Computed values

AuInSn2 [P-3m1] | WC | volume of the unit cell (Z = 1) 104.3 Å³ | volume per atom 26.07 Å³